crystal; symmetry; system; method; magnetic moment within the atomic spheres of the uppermost Mn atoms [Bohr magnetons]
Li₃SrMnN₃; R-3; (10-14)-oriented surface, outermost layer Li (out of LiN), subsurface N (out of LiN) and Li; DFT-r2SCAN; 0.85